Computed values

crystal, space group, theory, result
MnCo6Al5, Cmmm, r2SCAN meta-GGA, field gradient Vzz (Mn) -1.09 ×10²¹ V/m²; field gradient's asymmetry (Mn) 0.35; quadrupole coupling size (Mn) 8.73 MHz; highest NQR line (Mn) 2.56 MHz
Zr3Ga, Pm-3m, r2SCAN meta-GGA, field gradient Vzz (Zr) -0.66 ×10²¹ V/m²; field gradient's asymmetry (Zr) 0.00; quadrupole coupling size (Zr) 2.79 MHz; highest NQR line (Zr) 0.837 MHz; field gradient Vzz (Ga) 0.00 ×10²¹ V/m²
LaIr3B2, P6/mmm, r2SCAN meta-GGA, field gradient Vzz (La) 32.6 ×10²¹ V/m²; field gradient's asymmetry (La) 0.00; quadrupole coupling size (La) 163 MHz; highest NQR line (La) 34.8 MHz; field gradient's asymmetry (B) 0.00
Ag2Au8In3, C2/m, r2SCAN meta-GGA, field gradient Vzz (Ag) 0.91 ×10²¹ V/m²; field gradient's asymmetry (Ag) 0.41
La2NiSn2, C2/m, r2SCAN meta-GGA, field gradient Vzz (Ni) 5.73 ×10²¹ V/m²; field gradient's asymmetry (Ni) 0.08; quadrupole coupling size (Ni) 22.4 MHz; highest NQR line (Ni) 11.2 MHz
Y3BO6, Cmc21, r2SCAN meta-GGA, field gradient Vzz (B) -0.149 ×10²¹ V/m²; field gradient's asymmetry (B) 0.64; quadrupole coupling size (B) 0.146 MHz; highest NQR line (B) 0.078 MHz
Hf4AuSiC2, P-6m2, r2SCAN meta-GGA, field gradient Vzz (Si) -7.75 ×10²¹ V/m²; field gradient's asymmetry (Si) 0.00; field gradient's asymmetry (C) 0.00
Ca3Mg2Rh, C2/c, r2SCAN meta-GGA, field gradient Vzz (Mg) -1.16 ×10²¹ V/m²; field gradient's asymmetry (Mg) 0.51; quadrupole coupling size (Mg) 5.60 MHz; highest NQR line (Mg) 1.61 MHz; field gradient Vzz (Rh) 6.13 ×10²¹ V/m²; field gradient's asymmetry (Rh) 0.85
Ir4InSn6, I-42m, r2SCAN meta-GGA, field gradient Vzz (In) 9.24 ×10²¹ V/m²; field gradient's asymmetry (In) 0.00; quadrupole coupling size (In) 173 MHz; highest NQR line (In) 28.8 MHz
LaNiRu, Imma, r2SCAN meta-GGA, field gradient Vzz (La) -1.92 ×10²¹ V/m²; field gradient's asymmetry (La) 0.76; quadrupole coupling size (La) 9.58 MHz; highest NQR line (La) 1.93 MHz; field gradient Vzz (Ni) -4.20 ×10²¹ V/m²; field gradient's asymmetry (Ni) 0.38
Pt6ZnAl, P4/mmm, r2SCAN meta-GGA, field gradient Vzz (Zn) 0.58 ×10²¹ V/m²; field gradient's asymmetry (Zn) 0.00; quadrupole coupling size (Zn) 1.70 MHz; highest NQR line (Zn) 0.510 MHz; field gradient Vzz (Al) -0.23 ×10²¹ V/m²; field gradient's asymmetry (Al) 0.00
LaCoB3O7, Cmme, r2SCAN+U, field gradient Vzz (La) -16.2 ×10²¹ V/m²; field gradient's asymmetry (La) 0.81; quadrupole coupling size (La) 80.8 MHz; highest NQR line (La) 16.1 MHz; field gradient Vzz (Co) -10.2 ×10²¹ V/m²; field gradient's asymmetry (Co) 0.90
ScHf2Ir4Zn, R-3m, r2SCAN meta-GGA, field gradient Vzz (Sc) -0.20 ×10²¹ V/m²; field gradient's asymmetry (Sc) 0.00; quadrupole coupling size (Sc) 1.06 MHz; highest NQR line (Sc) 0.228 MHz; field gradient Vzz (Hf) 1.57 ×10²¹ V/m²; field gradient's asymmetry (Hf) 0.00
LaTa4Ge2, Cmmm, r2SCAN meta-GGA, field gradient Vzz (La) -6.70 ×10²¹ V/m²; field gradient's asymmetry (La) 0.39; quadrupole coupling size (La) 33.4 MHz; highest NQR line (La) 7.05 MHz; field gradient Vzz (Ge) 8.66 ×10²¹ V/m²; field gradient's asymmetry (Ge) 0.17
CoIr3, Pmm2, r2SCAN meta-GGA, field gradient Vzz (Co) 0.67 ×10²¹ V/m²; quadrupole coupling size (Co) 6.75 MHz; highest NQR line (Co) 1.43 MHz
Mg5Zn12Ga2, C2/m, r2SCAN meta-GGA, field gradient Vzz (Ga) -1.97 ×10²¹ V/m²; field gradient's asymmetry (Ga) 0.61; quadrupole coupling size (Ga) 8.15 MHz; highest NQR line (Ga) 4.32 MHz
Y3Te2S, I4/mmm, r2SCAN+rVV10, field gradient Vzz (Te) 10.3 ×10²¹ V/m²; field gradient's asymmetry (Te) 0.00; field gradient Vzz (S) -4.84 ×10²¹ V/m²; field gradient's asymmetry (S) 0.00; quadrupole coupling size (S) 8.13 MHz; highest NQR line (S) 4.06 MHz
Au5In2Ga, P1, r2SCAN meta-GGA, field gradient Vzz (Ga) -7.16 ×10²¹ V/m²; field gradient's asymmetry (Ga) 0.07; quadrupole coupling size (Ga) 29.6 MHz; highest NQR line (Ga) 14.8 MHz
SrLa2Si6, P6/mmm, r2SCAN meta-GGA, field gradient Vzz (La) -0.92 ×10²¹ V/m²; field gradient's asymmetry (La) 0.00; quadrupole coupling size (La) 4.58 MHz; highest NQR line (La) 0.981 MHz; field gradient Vzz (Si) -3.04 ×10²¹ V/m²; field gradient's asymmetry (Si) 0.04
LiBa3SbO6, R-3c, r2SCAN meta-GGA, field gradient Vzz (Li) -0.089 ×10²¹ V/m²; field gradient's asymmetry (Li) 0.00; quadrupole coupling size (Li) 0.086 MHz; highest NQR line (Li) 0.043 MHz; field gradient Vzz (Ba) 11.3 ×10²¹ V/m²; field gradient's asymmetry (Ba) 0.79
LiYPtGe2, I-4m2, r2SCAN meta-GGA, field gradient Vzz (Li) 0.02 ×10²¹ V/m²; field gradient Vzz (Y) 0.93 ×10²¹ V/m²; field gradient's asymmetry (Y) 0.00; field gradient Vzz (Ge) 4.11 ×10²¹ V/m²; field gradient's asymmetry (Ge) 0.83; quadrupole coupling size (Ge) 19.5 MHz
La2PtAu3Ga4, P-4m2, r2SCAN meta-GGA, field gradient Vzz (La) 4.05 ×10²¹ V/m²; field gradient's asymmetry (La) 0.30; quadrupole coupling size (La) 20.2 MHz; highest NQR line (La) 4.28 MHz
KTlRuCl6, C2, r2SCAN+rVV10, field gradient Vzz (K) -2.25 ×10²¹ V/m²; field gradient's asymmetry (K) 0.50; quadrupole coupling size (K) 3.28 MHz; highest NQR line (K) 1.71 MHz; field gradient Vzz (Tl) -7.23 ×10²¹ V/m²; field gradient's asymmetry (Tl) 0.06
Cs2Ca(SeO3)2, R-3m, r2SCAN meta-GGA, field gradient Vzz (Cs) -1.21 ×10²¹ V/m²; field gradient's asymmetry (Cs) 0.00; quadrupole coupling size (Cs) 0.100 MHz; highest NQR line (Cs) 0.021 MHz; field gradient Vzz (Ca) -0.52 ×10²¹ V/m²; field gradient's asymmetry (Ca) 0.00